Task: estimate the hybrid DFT (HSE06) result for TaOF3 [P42/mnm].
Answer: calculated minimum direct band gap 5.82 eV, calculated band gap in the presence of spin-orbit coupling 5.65 eV and calculated min. direct gap (incl. SOC) 5.80 eV

Q: What does PET-OMAD-S (machine-learned potential) give for ordered Hf0.5Zr2.5AlN [Amm2]?
A: The bulk modulus K is 126 GPa.

Task: estimate the DFT-PBEsol result for ordered Ba1.5Sr0.5GeO4 [Amm2] (+3% shear deformation between [100] and [010]).
Answer: ΔE vs. the undeformed cell 2.276 meV/atom and shear stress 1.712 GPa

Q: What does DFT (r2SCAN) give for ordered AuIn0.5Ga0.5O2 [P-3m1]?
A: The lattice thermal conductivity along the a axis at room temperature from the Boltzmann transport equation with r2SCAN is 11.75 W/m·K, the κL along b at room temperature (r2SCAN, phonon BTE) is 11.75 W/m·K, the phonon thermal conductivity along the c axis at room temperature from r2SCAN Boltzmann transport calculations is 21.22 W/m·K, the phonon MFP at 50% of cumulative κL at room temperature from the Boltzmann transport equation with r2SCAN is 56.8 nm, the direction-averaged phonon thermal conductivity of the isotopically pure crystal at room temperature from the Boltzmann transport equation with r2SCAN is 14.95 W/m·K and the Γ_4ph/Γ_total of heat-carrying phonons at room temperature (r2SCAN, BTE) is 12.7 %.